Calculated properties

Calculations on monoclinic CrP2 in C2/m with r2SCAN meta-GGA yield a unscreened plasma energy of free electrons of 2.19 eV, a least unscreened plasma energy over polarisations of 1.50 eV, a sunlight absorbed by an opaque piece of 53 %, a daylight through a 10 nm film of 24 %, a width of hyperbolic range of 0.01 eV and a mean interband ε2 from 800 to 2500 nm of 11.
Calculations on ScZr2Ru in Immm with r2SCAN meta-GGA yield a unscreened plasma energy of free electrons of 4.10 eV, a least unscreened plasma energy over polarisations of 3.88 eV, a lowest plasmon of 9.70 eV, a sunlight absorbed by an opaque piece of 43 %, a daylight through a 10 nm film of 19 % and a width of hyperbolic range of 0.00 eV.